First-principles data

With r2SCAN, we obtain for Mn2SnGe (P2_1) a total spin moment of 0.00 μB per formula unit.

Calculations on NbVSe4 (C2/m) with r2SCAN+D3(BJ) (remark: another spin order may be lower) yield a magnetic moment of 1.97 μB per formula unit.

Calculations on In2GaAlSiTe4 (P1) with r2SCAN yield a total magnetic moment per formula unit of 0.00 μ_B.

With r2SCAN, we obtain for Gd2W4O15 (P-1) a total magnetic moment of 0.00 μB per formula unit.

Calculations on Cu3Sb (P4/nmm) with r2SCAN yield a net moment of 0.00 μB/formula unit.

Calculations on ZrCo7 (P-6m2) with PBEsol (remark: another spin order may be lower) yield a magnetic moment of 8.47 μB per formula unit.

Calculations on EuNiSi (I4_1md) with r2SCAN yield a net moment per formula unit of 0.00 μB.

Calculations on Ba2Al2Se5 (Aea2) with r2SCAN yield a total magnetic moment per formula unit of 0.00 μ_B.